DFT results

* LiScRhAs [F-43m]: r²SCAN conventional cell volume 235.6 Å³, number of formula units Z 4
* Ni2Ga3 [P-3m1]: PET-OMat-S (machine-learned potential) conventional cell volume (Z = 1) 70.46 Å³